DFT results

According to r2SCAN meta-GGA, a neutral Ga vacancy in InGaAs2 (I-42d) has a ΔM_tot per vacancy of 0.00 μ_B.